DFT results

At the MS2 level, stibnite-type Bi₂S₃ shows a bulk modulus B of 30 GPa. In experiments on it, the bulk modulus is 36.6 GPa.

At the r2SCAN meta-GGA level, Ge₃Te₄ [No. 166] shows a r.m.s. velocity on the Fermi surface of 5.62 10⁵ m/s, a plasma energy along the a direction of 4.41 eV, a b-axis plasma frequency of 4.41 eV and a ħω_p,c of 3.96 eV.

At the PBE0 level, the F–N complex (F_O–N_O) in ZnGaInO₄ [No. 10] (alloy in an ordered configuration) shows a (+1/+3) defect level above the top of the valence band of 0.87 eV and a (0/+1) defect level above the top of the valence band of 1.93 eV.

According to r2SCAN meta-GGA, LaYO3 [Ibca] has an average electron effective mass of 0.64 m0.

At the r2SCAN meta-GGA level, the neutral Sc vacancy (V_Sc) in CoSc₂Si₂ [No. 127] (30-atom cell, chemical potentials of the pure elements) shows an E_f of 3.39 eV.

At the DFT (PBEsol) level, CaCo2As2 [P4/nmm] shows a V/N of 15.3 Å³/atom.

At the r²SCAN with HSE06 band edges level, N on O's site in Li2O [Pnma] shows a ZPL position for electron capture by a center of charge 0 of 4.81 eV, a mean phonon energy of the q → q − 1 electron-capture transition with q = 0 of 78 meV and an Eem (radiative e⁻ capture, initial charge 0) of 3.59 eV.

According to r2SCAN meta-GGA, GaSr₂PO₆ [No. 225] has a frequency of the lowest Γ-point optical mode (negative values denote imaginary frequencies) of 140.6 cm⁻¹, a lattice thermal conductivity at room temperature, averaged over x, y and z of 8.474 W/(m·K) and an isotropic average of the lattice thermal conductivity tensor at room temperature in the absence of isotopic disorder of 8.507 W/(m·K).

At the r2SCAN meta-GGA level, the (111) surface of Mg3W2Al18 [Fd-3m] (ending in Mg over 3 Al and, on the other side, ending in 3 Al over 3 Al and 6 Al) shows a γ_avg of 1.08 J m⁻² and a mean surface stress (fxx + fyy)/2 (tension positive) of 2.6 N/m.

According to r2SCAN meta-GGA, ErNaO₂ [No. 166] has an effective mass of electrons in the (001) plane of 0.40 m0 and an electron effective mass me* along the c direction of 0.44 m0.

At the r²SCAN+U level, FePO4·2H2O [P21/c] shows a VB1–VB2 splitting in the spin channel of the VBM of 0.00 eV.

According to r2SCAN meta-GGA, the neutral Ba vacancy (V_Ba) in cubic double perovskite BiLuBa₂O₆ (supercell size: 30 atoms) has a net spin magnetic moment per cell of 2 Bohr magnetons and a maximum local spin moment of 0.149 Bohr magnetons.